Computed values

crystal  symmetry  case  method  remark  result
Mo<sub>2</sub>C (010) on a Si<sub>2</sub>N<sub>2</sub>O (110) substrate  -  -  r²SCAN+rVV10  this method failed a lab check: work of separation  work of separation 3.01 J/m²
FrSc(SeO<sub>4</sub>)<sub>2</sub>  P-3, no. 147  hole self-trapping  r²SCAN  -  trapping energy 1.12 eV; level above valence band 2.66 eV; distortion energy 1.54 eV